Computed values

FeSc5 [P-1]
functional: r2SCAN+rVV10
N(E) within ~0.4 eV of EF: 1.032 states/eV per atom

Ge2SiC [Pm], neutral C interstitial, 24-atom cell
functional: v2-sregTM
N(E) within ~0.4 eV of EF: 0.121 states/eV per atom

FeVTa6 [Pmmm]
functional: optPBE-vdW
N(E) within ~0.4 eV of EF: 1.035 states/eV per atom
spin polarization near the Fermi level: 0.47 %
maximum site-projected spin moment: 0.384 μB

AlNi2Mg [P4/mmm]
functional: DFT-r2SCAN
N(E) within ~0.4 eV of EF: 0.486 states/eV per atom